First-principles data

DFT-PBEsol predicts that Heusler TaRu2Al [Fm-3m] has a formation energy from the elements of -0.72 eV per atom.

DFT (r2SCAN) gives Y$_2$Pa$_2$Se$_7$ (yttrium protactinium selenide) [Imm2, no. 44] a formation energy from the elements of -1.86 eV per atom.

SevenNet-l3i5+D3(BJ) (machine-learned potential) predicts that double perovskite Ba$_2$YSbO$_6$ has a formation energy from the elements of -2.79 eV per atom.

DFT (r2SCAN) predicts that TmCuO$_2$ (thulium copper oxide) [R-3m, no. 166] has a formation energy from the elements of -2.68 eV per atom.